Formula	Space group	System	Method	Result
InSbSe	Pm	vacant Se site, Wyckoff position 1b at (0.08, 0.5, 0.81)	r2SCAN+rVV10 with HSE06 band edges	unpaired-spin count for q = 0 0.00; unpaired-spin count for q = -1 1
antifluorite K2PtCl6	Fm-3m	H in an interstitial position	r2SCAN+rVV10 with HSE06 band edges	unpaired-spin count for q = +1 0.00; unpaired-spin count for q = 0 1; unpaired-spin count for q = -1 0.00
CdZn2S3	Cc	vacant Cd site	r2SCAN with HSE06 band edges	unpaired-spin count for q = +2 0.00; unpaired-spin count for q = 0 0.00; unpaired-spin count for q = -1 1; unpaired-spin count for q = -2 0.00
BaGaF5	P212121	O incorporated on the F sublattice, on the 4a site, fractional coordinates 0.02, 0.86, 0.0	r2SCAN with HSE06 band edges	unpaired-spin count for q = +3 0.00; unpaired-spin count for q = +2 1; unpaired-spin count for q = 0 1; unpaired-spin count for q = -1 0.00